Calculated properties

Al3BiIn3P5 (space group P3m1); PET-MAD-S 1.6 (machine-learned potential); bulk modulus: 65 GPa
Br6MgSbTl (space group P312), at 1 GPa; HSE06 hybrid DFT; mean electron effective mass: 0.98 m_e
amorphous Ta59Al18Zr18Si5 oxide; r2SCAN+rVV10 (remark: a learned potential made the glass); density: 6.45 g/cm³
ordered LaGa1.5Al2.5 (space group Ibam); r2SCAN meta-GGA; electrons per atom (filled shells, Ga 4p): 2.2; band centre from the Fermi level (filled shells, Ga 4p): -3.45 eV; electrons per atom (filled shells, Al 3p): 2.0; band centre from the Fermi level (filled shells, Al 3p): -3.77 eV
NbNi6V (space group Pmm2); r2SCAN meta-GGA; shear modulus: 85.2 GPa; Young's modulus: 228 GPa; Poisson ratio: 0.34; density: 8.98 g/cm³; hydrostatic bulk modulus: 234 GPa; universal anisotropy index: 0.51
Cmcm ZrSi2(021) on Fddd Sc2S3(001); r2SCAN+rVV10 with HSE06 band edges (remark: this method failed a lab check: a barrier's change between two metals on one substrate); electron barrier: 0.286 eV; hole barrier: 1.65 eV
Sr2YScAg4Zn2 (space group C222); HSE06 hybrid DFT; computed band gap: 0.00 eV
GeTa2O6 (space group P-1); r2SCAN meta-GGA; net magnetic moment: 0.00 μB/atom
Na4MgTeO6 (space group C2), self-trapped electron; r2SCAN meta-GGA; trapping energy: 0.48 eV; level below conduction band: 2.06 eV; distortion energy: 1.58 eV; hopping barrier: 0.46 eV
C2Cs2O6Zn (space group R-3m); r2SCAN+rVV10; hole mass (in the ab plane): 1.5 m_e
Ba3O12Ta4 (space group I4/mmm); r2SCAN meta-GGA; volume: 13.9 Å³/atom
B2NbNi2(1 1 1) surface (space group Pmmn); r2SCAN meta-GGA; work function: 4.62 eV